- lithium oxide (Li2O) [P4_2/mnm]: WC unit-cell volume (Z = 2) 56.62 Å³
- Ti3Ir [Cmcm]: DFT-LDA volume of the conventional unit cell 236.3 Å³, number of atoms in the cell 16
- BaMg2In2N4 [I4_1/a]: r²SCAN unit cell volume (Z = 8) 1107 Å³
- Na3Li2AtO6 [C2/m]: r²SCAN cell volume V (Z = 2) 270.0 Å³, volume per atom 11.25 Å³
- Hf3BeBN2 [R3m]: r²SCAN volume of the unit cell (hexagonal axes) 238.3 Å³, number of formula units Z 3
- hafnium silicon telluride (HfSiTe) [P4/nmm]: r²SCAN volume of the unit cell 138.0 Å³, number of formula units Z 2
- K3LiV2Cl9 [C2/m]: r²SCAN+U unit cell volume 719.1 Å³, number of formula units Z 2, volume per atom 23.97 Å³
- BaSrRh2Co2As4 [C222]: r²SCAN unit cell volume 395.2 Å³, number of formula units Z 2
- calcium carbide (CaC2) [I4/mmm]: PBE+D3(BJ) volume of the unit cell 93.81 Å³, number of atoms in the cell 6
- half-Heusler ScAuSn: r²SCAN cell volume V (Z = 4) 270.2 Å³
- Sn4S5Se2Te [P3m1]: r²SCAN+D3(BJ) unit-cell volume 298.5 Å³, number of formula units Z 1
- Zr2NiC [Cmcm]: r²SCAN cell volume V 239.0 Å³, number of formula units Z 4
- TiNbC [P3m1]: GGA-PBEsol unit cell volume 39.63 Å³, number of formula units Z 1
- rhombohedral Sb2Se3 [R-3m]: r²SCAN+rVV10 cell volume (hexagonal axes) 407.5 Å³, number of formula units Z 3
- RbVBr3 [P63/mmc]: r²SCAN cell volume V 310.4 Å³, number of atoms in the cell 10
- Ti2Ru4IrAl3 [P4mm]: SevenNet-0 (machine-learned potential) unit cell volume (10 atoms) 140.7 Å³